Calculated properties

We ran DFT-r2SCAN on Mg8Ga3Sn3 (space group P-1) and found that its plasma frequency ωp is 5.27 eV, its √⟨v_F²⟩ is 7.80 ×10⁵ m/s, its interconnect figure of merit ρλ is 14.9 ×10⁻¹⁶ Ω m², its min. plasma freq. is 5.00 eV, its largest principal value of ωp is 5.64 eV and its product of bulk resistivity and mean free path (ρ0λ) along the optimal axis is 13.5 ×10⁻¹⁶ Ω m².
When beta-MoB2 (space group R-3m) is calculated with PET-OMat-S (machine-learned potential), the softest optical mode frequency at q = 0 (negative if unstable) is 180.1 cm⁻¹.
We ran HSE06 + SOC on conduction electrons in ScInS3 (space group Cmc21) and found that its maximum PF/τ at 300 K is 21 ×10¹⁰ W/(m K² s), its maximum PF/τ at 600 K is 44 ×10¹⁰ W/(m K² s) and its maximum PF/τ at 900 K is 58 ×10¹⁰ W/(m K² s).
When CaHfSb2 (space group R3m) is calculated with r2SCAN+rVV10, the mean Ca Bader volume is 15.3 Å3, the mean Hf Bader volume is 16.2 Å3 and the mean Sb Bader volume is 40.3 Å3.